First-principles data

- Rh2CoPt3 in Cmmm: PBEsol+DMFT electronic heat capacity coefficient γ 59.028 mJ/(mol K²)
- CrB4 in Immm, -0.8% biaxial strain in the (001) plane: PBEsol+DMFT electronic heat capacity coefficient γ 1.155 mJ/(mol K²)